First-principles data

- KPt2Se3 in R-3m: r2SCAN+rVV10 bulk over shear modulus 2.02, longitudinal sound speed 2.81 km/s, transverse sound speed 1.53 km/s, mean sound speed 1.71 km/s, Debye temperature 174 K, minimum lattice thermal conductivity 0.38 W/(m K)
- Ba3Ag2Au in Cmmm: r²SCAN (remark: metallic, and in good metals electrons carry most of the heat) bulk over shear modulus 2.30, longitudinal sound speed 2.56 km/s, transverse sound speed 1.34 km/s, mean sound speed 1.50 km/s, Debye temperature 139 K, minimum lattice thermal conductivity 0.28 W/(m K)
- C₆H₈KN₅O₂ in C2/c, No. 15: r2SCAN+rVV10 bulk over shear modulus 2.76, longitudinal sound speed 3.94 km/s, transverse sound speed 1.95 km/s, mean sound speed 2.19 km/s, Debye temperature 297 K, minimum lattice thermal conductivity 0.90 W/(m K)
- Sc₄CP₂ in Pbam, No. 55: r²SCAN (remark: metallic, and in good metals electrons carry most of the heat) bulk over shear modulus 1.59, longitudinal sound speed 7.61 km/s, transverse sound speed 4.46 km/s, mean sound speed 4.94 km/s, Debye temperature 562 K, minimum lattice thermal conductivity 1.3 W/(m K)
- Ti₂FeIr₂AuAl₂ in P4̄m2, No. 115: r²SCAN (remark: metallic, and in good metals electrons carry most of the heat) bulk over shear modulus 3.15, longitudinal sound speed 4.95 km/s, transverse sound speed 2.34 km/s, mean sound speed 2.63 km/s, Debye temperature 322 K, minimum lattice thermal conductivity 0.90 W/(m K)
- WCo₃ in I4/mmm, No. 139: r²SCAN (remark: metallic, and in good metals electrons carry most of the heat) bulk over shear modulus 1.88, longitudinal sound speed 5.94 km/s, transverse sound speed 3.32 km/s, mean sound speed 3.69 km/s, Debye temperature 487 K, minimum lattice thermal conductivity 1.4 W/(m K)
- La₂Ag in I4/mmm, No. 139: r²SCAN (remark: metallic, and in good metals electrons carry most of the heat) bulk over shear modulus 1.88, longitudinal sound speed 3.05 km/s, transverse sound speed 1.70 km/s, mean sound speed 1.89 km/s, Debye temperature 179 K, minimum lattice thermal conductivity 0.36 W/(m K)
- BiRhS in P213: r²SCAN bulk over shear modulus 1.77, longitudinal sound speed 4.65 km/s, transverse sound speed 2.64 km/s, mean sound speed 2.94 km/s, Debye temperature 324 K, minimum lattice thermal conductivity 0.76 W/(m K)
- C₂₆H₂₂N₄O₁₀Zn₂ in P1̄, No. 2: r2SCAN+rVV10 bulk over shear modulus 2.59, longitudinal sound speed 4.36 km/s, transverse sound speed 2.20 km/s, mean sound speed 2.46 km/s, Debye temperature 345 K, minimum lattice thermal conductivity 1.1 W/(m K)
- MgMnP4O12 in C2/c: r2SCAN+U bulk over shear modulus 1.64, longitudinal sound speed 6.30 km/s, transverse sound speed 3.66 km/s, mean sound speed 4.06 km/s, Debye temperature 523 K, minimum lattice thermal conductivity 1.4 W/(m K)
- Li2CuO2 in Immm: r²SCAN bulk over shear modulus 2.00, longitudinal sound speed 6.68 km/s, transverse sound speed 3.66 km/s, mean sound speed 4.08 km/s, Debye temperature 569 K, minimum lattice thermal conductivity 1.7 W/(m K)
- Sr₂MnTiO₆ in P4/mmm, No. 123: r2SCAN+U bulk over shear modulus 1.49, longitudinal sound speed 8.09 km/s, transverse sound speed 4.81 km/s, mean sound speed 5.33 km/s, Debye temperature 704 K, minimum lattice thermal conductivity 1.9 W/(m K)
- PdTi₄S₈ in C2/m, No. 12: r²SCAN (remark: metallic, and in good metals electrons carry most of the heat) bulk over shear modulus 1.80, longitudinal sound speed 5.38 km/s, transverse sound speed 3.04 km/s, mean sound speed 3.38 km/s, Debye temperature 380 K, minimum lattice thermal conductivity 0.91 W/(m K)
- Li₂PdP₂O₇ in Imma, No. 74: r²SCAN bulk over shear modulus 1.51, longitudinal sound speed 4.33 km/s, transverse sound speed 2.57 km/s, mean sound speed 2.84 km/s, Debye temperature 365 K, minimum lattice thermal conductivity 0.98 W/(m K)
- LaCu₃Ga₂ in Cmmm, No. 65: r²SCAN (remark: metallic, and in good metals electrons carry most of the heat) bulk over shear modulus 2.01, longitudinal sound speed 4.67 km/s, transverse sound speed 2.55 km/s, mean sound speed 2.85 km/s, Debye temperature 332 K, minimum lattice thermal conductivity 0.84 W/(m K)
- Cu₂MoO₅ in C2/m, No. 12: r²SCAN bulk over shear modulus 3.04, longitudinal sound speed 4.42 km/s, transverse sound speed 2.11 km/s, mean sound speed 2.38 km/s, Debye temperature 299 K, minimum lattice thermal conductivity 0.86 W/(m K)